| crystal | symmetry | functional | energy of mixing ΔE_mix (reference states: AgInO2 and AgGaO2, both in space group R-3m) [meV atom⁻¹] |
|---|---|---|---|
| Ag3InGa2O6 | C2/m | OFR2 | 13.19 |